Task: estimate the DFT-PBEsol result for orthorhombic MnSn2TaO8 (space group Immm).
Answer: unit cell volume 557.9 Å³ and number of atoms in the cell 48

Task: estimate the DFT-PBE result for tetragonal K2PbSnI6 (space group P4/mmm).
Answer: unit cell volume 505.8 Å³ and number of atoms in the cell 10